r2SCAN run on trigonal K2LiMnH6 (P-3m1) finished: shear modulus = 11 GPa, Young's modulus = 28 GPa
r2SCAN run on rhombohedral RaMg2Sb2O8 (R-3) finished: shear modulus = 35 GPa, Young's modulus = 86 GPa
r2SCAN run on monoclinic ZnTa2(P2O7)3 (P2_1/c) finished: shear modulus = 46.8 GPa, Young's modulus = 101 GPa, Poisson's ratio σ = 0.08, ρ = 3.97 g/cc, modulus of hydrostatic compression = 35.4 GPa, universal anisotropy = 0.82
r2SCAN+rVV10 run on orthorhombic Ag2ScAlSe4 (Pmn2_1) finished: shear modulus = 9.7 GPa, Young's modulus = 27.1 GPa, Poisson's ratio σ = 0.40, ρ = 4.90 g/cc, modulus of hydrostatic compression = 47.2 GPa, universal anisotropy = 0.44
r2SCAN run on L12 ScGa3 (Pm-3m) finished: shear modulus = 40.0 GPa, Young's modulus = 103 GPa, Poisson's ratio σ = 0.29, ρ = 6.25 g/cc, modulus of hydrostatic compression = 83.1 GPa, universal anisotropy = 0.09
r2SCAN run on tetragonal Y2GeMoO8 (I-4) finished: shear modulus = 31.6 GPa, Young's modulus = 88.8 GPa, Poisson's ratio σ = 0.40, ρ = 5.50 g/cc, modulus of hydrostatic compression = 154 GPa, universal anisotropy = 13
r2SCAN+rVV10 run on orthorhombic Hf3AlN (Cmcm) finished: shear modulus = 110 GPa, Young's modulus = 270 GPa; vs observed: Hf3AlN (phase not stated): shear modulus 100 GPa (ceramic), Young's modulus 246 GPa (ceramic)
r2SCAN run on TiNi9Zn2 (P4/mmm) finished: shear modulus = 90.9 GPa, Young's modulus = 237 GPa, Poisson's ratio σ = 0.30, ρ = 8.78 g/cc, modulus of hydrostatic compression = 200 GPa, universal anisotropy = 1.2